Simulation summary

- demicheleite-(I) (bismuth sulfide iodide) (No. 62), temperature: 900, bands: hse06, carriers: electrons, doping: 19: phonons at Γ and the response to a field (r²SCAN) static dielectric constant used in AMSET 42.7, effective energy of the polar optical phonons 13 meV
- hexagonal BaCaS2 (No. 194), (11-20) surface plane, 6.2 Å film: DFT-HSE06 valence band maximum below the vacuum level 4.33 eV